In11S16 [P-4m2] | G0W0 from r²SCAN | G0W0 band narrowing at the Fermi level (r2SCAN starting point): -6 % | G0W0 occupied bandwidth (r2SCAN starting point): 1.25 eV | quasiparticle renormalization factor Z at EF from G₀W₀ on top of r²SCAN: 0.655
trigonal Al6Se5S [No. 156] | DD-PBE0 | theoretical energy gap: 2.2 eV